Calculated properties

Sr2TiO(PO4)2 (Cc) by r2SCAN meta-GGA → calculated non-polar reference's band gap 3.02 eV
Hg2TeO3 (mercurous tellurite) (Pma2) by r²SCAN+rVV10 → calculated non-polar reference's band gap 1.54 eV